First-principles data

compound; symmetry; method; result
YSc3O6; P21/m; r²SCAN; "energy above hull 42 meV/atom; cohesive energy 7.15 eV/atom; density 4.61 g/cm³"
AgAlF5; Immm; r²SCAN; "energy above hull 61 meV/atom; cohesive energy 4.27 eV/atom; density 4.24 g/cm³"
monoclinic TlWBr₆; C2/c, #15; r²SCAN+U+rVV10; "energy above hull 12 meV/atom; density 5.70 g/cm³"
C12H10CdCl2N6S2; P2/c; r²SCAN+rVV10; "energy above hull 295 meV/atom; cohesive energy 4.74 eV/atom; density 1.97 g/cm³"